With MACE-MPA-0 (machine-learned potential), we obtain for Ba₂ZrTaO₆ (P4/mmm) a frequency of the lowest Γ-point optical mode (negative values denote imaginary frequencies) of 72.75 cm⁻¹.
With r2SCAN, we obtain for K₂Cd₂SSe₂ (C2/m) a frequency of the lowest Γ-point optical mode (negative values denote imaginary frequencies) of 32.10 cm⁻¹, a mean clamped-ion dielectric constant of 4.646 and a static refractive index n(0) averaged over directions of 2.155.
With PBEsol, we obtain for LaYOs4 (F-43m) a frequency of the lowest Γ-point optical mode (negative values denote imaginary frequencies) of 27.74 cm⁻¹.
Calculations on AuPbAs (P3m1) (fixed AuSnAs cell) with r2SCAN yield a frequency of the lowest Γ-point optical mode (negative values denote imaginary frequencies) of 85.85 cm⁻¹.
Calculations on Ca₆SeSTe₄ (C2/m) (fixed Sr₆SeSTe₄ cell) with PBEsol yield a frequency of the lowest Γ-point optical mode (negative values denote imaginary frequencies) of 52.94 cm⁻¹, a mean clamped-ion dielectric constant of 6.107 and a static refractive index n(0) averaged over directions of 2.471.
Calculations on Y₂In₃Ga₃N₈ (P3m1) with PBEsol yield a frequency of the lowest Γ-point optical mode (negative values denote imaginary frequencies) of 29.12 cm⁻¹.
Calculations on Ga₂Al₃N₅ (R3m) (pressurized to 2 GPa) with PBEsol yield a frequency of the lowest Γ-point optical mode (negative values denote imaginary frequencies) of 93.63 cm⁻¹, a lattice thermal conductivity (κ_xx + κ_yy + κ_zz)/3 at 300 K of 128.4 W/(m K), a lattice thermal conductivity perpendicular to the c axis at 300 K of 155.3 W/(m K) and an average κ_L at 300 K (isotopically pure) of 137.2 W/(m K).
Calculations on B₅N₂As₂Sb (R3m) with r2SCAN yield a frequency of the lowest Γ-point optical mode (negative values denote imaginary frequencies) of 51.82 cm⁻¹.